Simulation summary

compound  space group  functional  result
SrAg₂GeS₄  No. 31  r2SCAN  volume 24.0 Å³ per atom
Sr₃RhSb₃  No. 12  r2SCAN+rVV10  mean Bader charge (Sr) 1.37 e; mean Bader charge (Rh) -0.92 e; mean Bader charge (Sb) -1.06 e